DFT results

Sr-Pd-Ag compound SrPd₂Ag₄ (I4/mmm) by r²SCAN => C11 120 GPa, C12 95.8 GPa, C13 59.7 GPa, C33 163 GPa, C44 25.6 GPa, C66 46.8 GPa
Mg-Nb-Pd-Au compound Mg₄Nb₂Pd₃Au₃ (I4/mmm) by GGA-PBEsol => volume 16 Å³ per atom
BaLaFeSnO₆ (Pc), at the lattice parameters of SrLaFeSnO₆ by CAM-B3LYP => largest atomic spin magnetic moment 4.165 μB
Mn₂O₃F (C2) by r2SCAN+U => ρλ product along the least favorable axis 124 ×10⁻¹⁶ Ω m², charge-current spin polarization P_j 100 %
magnesium scandium chromium sulfide Mg₂Sc₃CrS₈ (R-3m) by r²SCAN => electron effective mass 1.50 m_e
titanium tin oxide Ti₃Sn₇O₂₀ (Cmmm), carriers: electrons by HSE06 with spin-orbit coupling where it matters, at 300 K => HSE06 electron DOS mass 1.55 m_e
ordered Sr₁.₅Ca₀.₅MnO₄ (P4mm) by r2SCAN+U => average on-site force constant of Sr 142 N/m, average on-site force constant of Ca 96 N/m, average on-site force constant of Mn 402 N/m, average on-site force constant of O 171 N/m
C₄H₇N₅O (P-1) by r2SCAN+rVV10 => Bader partial charge averaged over C sites 1.18 e, Bader partial charge averaged over H sites 0.31 e, Bader partial charge averaged over O sites -1.23 e, Bader partial charge averaged over N sites -1.13 e
WRe₂S₅Te (Cm) by rVV10 => mean density of states in a window of roughly ±0.2 eV centred on E_F 0.355 states/eV per atom
Bi8Ge6O23(O2) (P1) by HSE => calculated smallest direct gap 4.62 eV, calculated E_g (with SOC) 4.19 eV, mass density 6.81 g/cc, energy above the convex hull of competing phases 43 meV per atom
tetragonal AlInAs₂(001) [zincblende (100)]/cubic InAs(100) interface, fit 4 by r2SCAN+rVV10 => shortest cross-interface distance d_min 2.50 Å
lithium manganese tin chloride Li₂MnSnCl₈ (P2/m) by HSE => magnitude of the largest Mn magnetic moment within atomic spheres 4.43 μB
cobalt aluminum silicide CoAl₆Si₂ (P31m), neutral aluminum vacancy (VAl) (12-fold site), 27-atom simulation cell, with respect to the elemental phases by SCAN+rVV10 => E_form 1.7 eV
orthorhombic YGe(111)/orthorhombic Sb₂S₃(100) interface by r2SCAN+rVV10 (remark: this method failed a lab check: work of separation) => W_sep 1.12 J m-2
Pb₄SnPoS₄ (R3m) by r2SCAN+rVV10 => enthalpy of formation -0.5 eV atom⁻¹
W-Ir-Cu compound WIr₂Cu (I4/mmm) by vdW-DF2 (remark: doubtful: it includes the strain energy of another functional's geometry) => enthalpy of formation 0.0 eV atom⁻¹